DFT results

vdW-DF3-opt1 run on NiAs-type TiSe, under biaxial strain of +2% in the (11-20) plane finished: electronic density of states near the Fermi level (within about 0.2 eV) = 0.553 states/eV per atom, strain energy per atom = 9.359 meV per atom, mean in-plane stress σ∥ (positive = tensile) = 4.630 GPa
r2SCAN+rVV10 run on Fr2MgTe2 in Ibam finished: number of electrons in occupied 5s states per Te atom = 1.9, Te 5s-band center vs. VBM (occupied states) = -9.71 eV, number of electrons in occupied 5p states per Te atom = 5.3, Te 5p-band center vs. VBM (occupied states) = -1.01 eV